Within GGA-PBEsol, dicobalt germanide [Pnma] (+1.6% uniaxial strain along [010]) is found to have a d_max from Ge to its first coordination shell of 2.619 Å and a mean transverse strain ε_trans of -0.486 %.

Sc6SnGeS4 [C2/m] (+1% uniaxial strain along [010]) was studied in r²SCAN, where its d_max from Ge to its first coordination shell equals 2.749 Å and its mean transverse strain ε_trans equals -0.298 %.